Within r2SCAN meta-GGA, Hf4NiRh (space group I422) is found to have a states at the Fermi level per eV per atom of its element (Hf 5d) of 1.43, a states at the Fermi level per eV per atom of its element (Ni 3d) of 0.63 and a states at the Fermi level per eV per atom of its element (Rh 4d) of 0.52.
AuGeP (space group No. 5) was studied in r2SCAN shifted to the HSE06 gap, where its refractive index at long wavelengths equals 4.33, its electronic permittivity equals 18.7, its refractive index at 589 nm equals 5.11, its birefringence at long wavelengths equals 1.048, its birefringence at 589 nm equals 1.084 and its onset of direct absorption at 1 per μm equals 1.15 eV.
Within r2SCAN+rVV10 with HSE06 band edges, YInO3(11-20) with a LaYO3(110) overlayer is found to have a valence offset (film less substrate) of 0.04 eV and a conduction offset (film less substrate) of 2.83 eV.
Within r2SCAN meta-GGA, Mg4MnB10 (space group No. 191) is found to have a volume of 9.2 Å³ per atom.
Electrons in RbSmS2 (space group R-3m) was studied in HSE06 hybrid DFT, where its highest power factor over relaxation time (300 K) equals 12 ×10¹⁰ W/(m K² s), its highest power factor over relaxation time (600 K) equals 33 ×10¹⁰ W/(m K² s) and its highest power factor over relaxation time (900 K) equals 58 ×10¹⁰ W/(m K² s).
Within r2SCAN+rVV10, Eu2PBr (space group No. 166) is found to have a shear modulus of 26.9 GPa, a Young's modulus of 65.3 GPa, a Poisson ratio of 0.21, a density of 6.08 g/cm³, a hydrostatic bulk modulus of 37.7 GPa and a universal anisotropy index of 0.79.
TiNiAu (space group No. 107) was studied in r2SCAN meta-GGA, where its states at the Fermi level per eV per atom of its element (Ti 3d) equals 0.61, its states at the Fermi level per eV per atom of its element (Ni 3d) equals 0.25 and its states at the Fermi level per eV per atom of its element (Au 5d) equals 0.042.
Within r2SCAN meta-GGA, Li4HP5O15 (space group No. 2) is found to have an energy above hull of 0.0 meV/atom, a cohesive energy of 5.07 eV/atom and a density of 2.71 g/cm³.
Within HSE06 with spin–orbit coupling, holes in cubic perovskite CsYbF3 (space group No. 221) (remark: The holes are so heavy that they may hop rather than move in bands, which the calculation assumes) is found to have a Seebeck coefficient at 300 K (doping 1e+18 per cm³) of 814 μV/K and a Seebeck coefficient at 300 K (doping 1e+19 per cm³) of 616 μV/K.
Within r2SCAN meta-GGA, Cu3Si (tricopper silicide) (space group No. 221) is found to have a highest phonon frequency of 299 cm-1, a mean phonon frequency of 185 cm-1, a Debye temperature of the mean phonon frequency of 355 K, a widest phonon gap of 0 cm-1, a zero point energy of 34.4 meV/atom and an isochoric specific heat at 298 K of 0.424 J/(g K).
BaZn(BO3)F (space group No. 174) was studied in r2SCAN meta-GGA, where its rms displacement at 298 K (O, c) equals 0.144 Å, its rms displacement at 298 K (O, perpendicular to c) equals 0.084 Å, its rms displacement at 298 K (F, c) equals 0.093 Å and its rms displacement at 298 K (F, perpendicular to c) equals 0.184 Å.
K2NaBi (space group No. 194) (-3% equibiaxial strain in (0001)) was studied in HSE06 hybrid DFT (remark: without LO-TO splitting), where its highest zone-center phonon equals 165 cm⁻¹.